First-principles data

LiGeI3 (Cmc21) | HSE06+D3 | volume: 31.0 Å³/atom
diamond cubic silicon (Fd-3m, no. 227), pair made of a substitutional zinc dopant and a substitutional antimony dopant | r²SCAN | binding energy (positive if they attract) (Sb_Si(+1) + Zn_Si(-1) → Sb_Si–Zn_Si(0)): 0.88 eV | binding energy (positive if they attract) (Sb_Si(+1) + Zn_Si(-2) → Sb_Si–Zn_Si(-1)): 1.17 eV